Computed values

Formula & Space group & System & Theory & CO adsorption energy (RPA) [eV] \\
\hline
ScTi3N4 & Cmmm & (201) surface & RPA, on RPBE's structures & -0.36 \\